Simulation summary

| crystal | symmetry | system | method | remark | result |
|---|---|---|---|---|---|
| SrC2O2N2 | R3c | F on O's site, site 18b at 0.17 0.42 0.54 | r2SCAN with HSE06 band edges | further charges may be stable | zero-phonon energy for hole capture at a centre of charge -1 2.93 eV; dFC (hole capture, initial charge state -1) 1.66 eV; mean phonon energy Eph for capture of a hole by the -1 charge state 109 meV; classical activation energy for non-radiative capture of a hole by the defect with charge -1 0.24 eV; free-to-bound emission peak (radiative hole capture, initial q = -1) 1.27 eV; emission linewidth at 300 K for hole capture by the -1 charge state 1.01 eV |
| CrCuF₇Na₂ | Pnma, orthorhombic | - | r2SCAN+U | - | atomic volume 12.4 A^3/atom |
| Mg₃Sb₂ | P-3m1, trigonal | - | r2SCAN+rVV10 and r2SCAN | - | frequency ω of the strongest infrared-active mode 122 1/cm; IIR of the strongest band 855 km/mol; total integrated IR intensity 2419 km/mol; highest polar LO phonon frequency 269 1/cm |
| hexagonal Hf(10-11) on a trigonal Si₃N₄(10-10) substrate | - | - | r2SCAN+rVV10 | - | shortest interatomic distance across the interface 2.08 angstrom; interface dipole barrier -1.86 eV |